When the a-SiO₂/a-HfO₂ interface with Ga–Sr oxide interlayer (cation ratio 50:50) is calculated with DFT (r2SCAN) (remark: a learned potential made the glass), the threshold shift is -0.615 V, the added thickness is 2.27 Å and the energy per cation from its crystalline oxide is -0.529 eV.